La4Bi2O9 in P1; r2SCAN meta-GGA; maximum Pockels coefficient r_max 9.62 pm/V; largest EO figure of merit n³r 81.7 pm/V; maximum electro-optic figure of merit n³r/ε (ε along the field) 4.19 pm/V
ZnCaBaAs2 in Cmc2_1; r2SCAN and r2SCAN+rVV10; maximum Pockels coefficient r_max 2.76 pm/V; largest EO figure of merit n³r 80.6 pm/V; maximum electro-optic figure of merit n³r/ε (ε along the field) 4.50 pm/V
cesium octahydridotriborate in Cmcm; r2SCAN meta-GGA; maximum Pockels coefficient r_max 0.00 pm/V; largest EO figure of merit n³r 0.00 pm/V; maximum electro-optic figure of merit n³r/ε (ε along the field) 0.00 pm/V
ordered In0.25Al0.75Te in P6_3mc; r2SCAN and r2SCAN+rVV10; maximum Pockels coefficient r_max 1.79 pm/V; largest EO figure of merit n³r 28.0 pm/V; maximum electro-optic figure of merit n³r/ε (ε along the field) 4.25 pm/V
antimony sulfide bromide in Pnma; r2SCAN+rVV10; maximum Pockels coefficient r_max 0.00 pm/V; largest EO figure of merit n³r 0.00 pm/V; maximum electro-optic figure of merit n³r/ε (ε along the field) 0.00 pm/V
cobalt arsenide sulfide in Pca2_1; r2SCAN meta-GGA; maximum Pockels coefficient r_max 1.09 pm/V; largest EO figure of merit n³r 87.4 pm/V; maximum electro-optic figure of merit n³r/ε (ε along the field) 3.80 pm/V